Computed values

With r2SCAN, we obtain for CaPdGe (Imm2) (remark: metallic, and in good metals electrons carry most of the heat) a bulk over shear modulus of 2.19, a longitudinal sound speed of 4.68 km/s, a transverse sound speed of 2.49 km/s, a mean sound speed of 2.79 km/s, a Debye temperature of 306 K and a minimum lattice thermal conductivity of 0.73 W/(m K).
With r2SCAN, we obtain for Cr3NiRh4 (I4/mmm) (remark: metallic, and in good metals electrons carry most of the heat) a bulk over shear modulus of 1.73, a longitudinal sound speed of 5.91 km/s, a transverse sound speed of 3.38 km/s, a mean sound speed of 3.75 km/s, a Debye temperature of 473 K and a minimum lattice thermal conductivity of 1.3 W/(m K).
Calculations on Ag7Ga (Fm-3m) with r2SCAN (remark: metallic, and in good metals electrons carry most of the heat) yield a bulk over shear modulus of 3.53, a longitudinal sound speed of 3.76 km/s, a transverse sound speed of 1.71 km/s, a mean sound speed of 1.92 km/s, a Debye temperature of 223 K and a minimum lattice thermal conductivity of 0.60 W/(m K).
Calculations on YSe3 (C2) with r2SCAN+rVV10 yield a bulk over shear modulus of 2.39, a longitudinal sound speed of 3.30 km/s, a transverse sound speed of 1.71 km/s, a mean sound speed of 1.92 km/s, a Debye temperature of 189 K and a minimum lattice thermal conductivity of 0.41 W/(m K).
Calculations on Zn2Al3CrO8 (R-3m) with r2SCAN+U yield a bulk over shear modulus of 2.00, a longitudinal sound speed of 8.49 km/s, a transverse sound speed of 4.65 km/s, a mean sound speed of 5.18 km/s, a Debye temperature of 725 K and a minimum lattice thermal conductivity of 2.2 W/(m K).
With r2SCAN, we obtain for Y2Co2Zn (C2/c) (remark: metallic, and in good metals electrons carry most of the heat) a bulk over shear modulus of 2.44, a longitudinal sound speed of 4.16 km/s, a transverse sound speed of 2.14 km/s, a mean sound speed of 2.40 km/s, a Debye temperature of 269 K and a minimum lattice thermal conductivity of 0.67 W/(m K).
Calculations on GdCl3·6H2O (P2/c) with r2SCAN+rVV10 yield a bulk over shear modulus of 2.47, a longitudinal sound speed of 4.02 km/s, a transverse sound speed of 2.06 km/s, a mean sound speed of 2.31 km/s, a Debye temperature of 310 K and a minimum lattice thermal conductivity of 0.92 W/(m K).
With r2SCAN, we obtain for NiIrGa (C2/m) (remark: metallic, and in good metals electrons carry most of the heat) a bulk over shear modulus of 2.67, a longitudinal sound speed of 4.99 km/s, a transverse sound speed of 2.49 km/s, a mean sound speed of 2.80 km/s, a Debye temperature of 355 K and a minimum lattice thermal conductivity of 1.0 W/(m K).
Calculations on Na2BaU2O7 (I4/mmm) with r2SCAN+U yield a bulk over shear modulus of 1.91, a longitudinal sound speed of 4.81 km/s, a transverse sound speed of 2.67 km/s, a mean sound speed of 2.98 km/s, a Debye temperature of 352 K and a minimum lattice thermal conductivity of 0.89 W/(m K).
Calculations on ErMn4Al8 (I4/mmm) with r2SCAN (remark: metallic, and in good metals electrons carry most of the heat) yield a bulk over shear modulus of 1.16, a longitudinal sound speed of 6.47 km/s, a transverse sound speed of 4.10 km/s, a mean sound speed of 4.51 km/s, a Debye temperature of 540 K and a minimum lattice thermal conductivity of 1.3 W/(m K).
With r2SCAN+rVV10, we obtain for ordered Bi2Te0.5S2.5 (C2/m) a bulk over shear modulus of 1.69, a longitudinal sound speed of 2.80 km/s, a transverse sound speed of 1.61 km/s, a mean sound speed of 1.79 km/s, a Debye temperature of 172 K and a minimum lattice thermal conductivity of 0.35 W/(m K).
Calculations on SrCr2F6 (C2/m) with r2SCAN+U yield a bulk over shear modulus of 3.22, a longitudinal sound speed of 4.61 km/s, a transverse sound speed of 2.16 km/s, a mean sound speed of 2.43 km/s, a Debye temperature of 291 K and a minimum lattice thermal conductivity of 0.80 W/(m K).
With r2SCAN, we obtain for Ca5Zn2Ga (I4/mcm) (remark: metallic, and in good metals electrons carry most of the heat) a bulk over shear modulus of 1.84, a longitudinal sound speed of 4.37 km/s, a transverse sound speed of 2.45 km/s, a mean sound speed of 2.73 km/s, a Debye temperature of 264 K and a minimum lattice thermal conductivity of 0.55 W/(m K).
Calculations on HfTi2Ni3PdAs4 (Pm) with r2SCAN (remark: metallic, and in good metals electrons carry most of the heat) yield a bulk over shear modulus of 2.25, a longitudinal sound speed of 5.29 km/s, a transverse sound speed of 2.80 km/s, a mean sound speed of 3.13 km/s, a Debye temperature of 373 K and a minimum lattice thermal conductivity of 0.97 W/(m K).
Calculations on Ba3IrAu (P21/m) with r2SCAN (remark: metallic, and in good metals electrons carry most of the heat) yield a bulk over shear modulus of 2.68, a longitudinal sound speed of 2.19 km/s, a transverse sound speed of 1.09 km/s, a mean sound speed of 1.22 km/s, a Debye temperature of 110 K and a minimum lattice thermal conductivity of 0.22 W/(m K).
Calculations on TaCoAu (I4mm) with r2SCAN (remark: metallic, and in good metals electrons carry most of the heat) yield a bulk over shear modulus of 2.55, a longitudinal sound speed of 4.51 km/s, a transverse sound speed of 2.29 km/s, a mean sound speed of 2.57 km/s, a Debye temperature of 309 K and a minimum lattice thermal conductivity of 0.83 W/(m K).
With r2SCAN, we obtain for CaZrO3 (Cmcm) a bulk over shear modulus of 2.07, a longitudinal sound speed of 7.17 km/s, a transverse sound speed of 3.89 km/s, a mean sound speed of 4.34 km/s, a Debye temperature of 555 K and a minimum lattice thermal conductivity of 1.5 W/(m K).
Calculations on Ni5B16 (Pmma) with r2SCAN (remark: metallic, and in good metals electrons carry most of the heat) yield a bulk over shear modulus of 1.55, a longitudinal sound speed of 9.68 km/s, a transverse sound speed of 5.70 km/s, a mean sound speed of 6.32 km/s, a Debye temperature of 968 K and a minimum lattice thermal conductivity of 3.1 W/(m K).
With r2SCAN, we obtain for Th2Al7 (Pbam) (remark: metallic, and in good metals electrons carry most of the heat) a bulk over shear modulus of 1.48, a longitudinal sound speed of 5.40 km/s, a transverse sound speed of 3.22 km/s, a mean sound speed of 3.56 km/s, a Debye temperature of 386 K and a minimum lattice thermal conductivity of 0.87 W/(m K).
Calculations on CoSn3Te (P21) with r2SCAN+rVV10 (remark: metallic, and in good metals electrons carry most of the heat) yield a bulk over shear modulus of 1.96, a longitudinal sound speed of 3.83 km/s, a transverse sound speed of 2.11 km/s, a mean sound speed of 2.35 km/s, a Debye temperature of 242 K and a minimum lattice thermal conductivity of 0.53 W/(m K).
With r2SCAN, we obtain for AgZn3(CO3)4 (C2) a bulk over shear modulus of 2.77, a longitudinal sound speed of 6.25 km/s, a transverse sound speed of 3.09 km/s, a mean sound speed of 3.46 km/s, a Debye temperature of 476 K and a minimum lattice thermal conductivity of 1.5 W/(m K).
Calculations on C17H17FO2 (P-1) with r2SCAN+rVV10 yield a bulk over shear modulus of 1.81, a longitudinal sound speed of 4.04 km/s, a transverse sound speed of 2.28 km/s, a mean sound speed of 2.54 km/s, a Debye temperature of 368 K and a minimum lattice thermal conductivity of 1.1 W/(m K).
Calculations on ordered Mg1.5Zn3.5Al (R-3m) with r2SCAN (remark: metallic, and in good metals electrons carry most of the heat) yield a bulk over shear modulus of 2.55, a longitudinal sound speed of 4.79 km/s, a transverse sound speed of 2.43 km/s, a mean sound speed of 2.72 km/s, a Debye temperature of 319 K and a minimum lattice thermal conductivity of 0.83 W/(m K).
Calculations on Mn2WGa (Fm-3m) with r2SCAN (remark: metallic, and in good metals electrons carry most of the heat) yield a bulk over shear modulus of 2.42, a longitudinal sound speed of 4.68 km/s, a transverse sound speed of 2.42 km/s, a mean sound speed of 2.71 km/s, a Debye temperature of 333 K and a minimum lattice thermal conductivity of 0.90 W/(m K).